First-principles data

Compound	Space group	Case	Theory	Remark	Highest zone-center phonon frequency [cm-1]
MgAgScSe₃	Cm	-	DFT (PBEsol)	without LO-TO splitting	294
NaLaRuH6	F-43m	-	PET-OMAD-S (machine-learned potential)	without LO-TO splitting	1785
K₂LiAlH₆	R3̄m	-	r2SCAN meta-GGA	without LO-TO splitting	1545
Sc₂In₃AlN₆	C2/m	-	PET-OMAD-S (machine-learned potential)	without LO-TO splitting	615
Pt₃Ge₂	Pnma	-	r2SCAN meta-GGA	without LO-TO splitting	246
LaAl₂Si₂	P3̄m1	-	r2SCAN meta-GGA	without LO-TO splitting	367
Li₄Ca(BO₃)₂	Pnnm	-	r2SCAN meta-GGA	without LO-TO splitting	1394
Zn₃Au₄Sn	Im3̄m	-	DFT (PBEsol)	without LO-TO splitting	175
TiCr5Ga2	P-4m2	-	MACE-MPA-0 (machine-learned potential)	without LO-TO splitting	251
La₃SbBiAs	C2/c	-	r2SCAN meta-GGA	without LO-TO splitting	149
Au2Pb	Fd-3m	-1% biaxial strain in the (001) plane	PET-OMat-S (machine-learned potential)	without LO-TO splitting	169
BiAs₃S₆	P2₁/m	-	r²SCAN+rVV10	has imaginary modes; without LO-TO splitting	374
scheelite-type rubidium perrhenate	-	under biaxial strain of +3% in the (100) plane, other dimensions fixed	DFT (PBEsol)	without LO-TO splitting	976
ordered Ba₁.₅Sr₀.₅ScTaO₆	Pn3̄m	-	r2SCAN meta-GGA	without LO-TO splitting	828
SrCaMn(PO4)2	P-1	-	r²SCAN+U	without LO-TO splitting	1138
Y₃Sc₂Ga₂N₇	I4/mmm	-	DFT (PBEsol)	without LO-TO splitting	731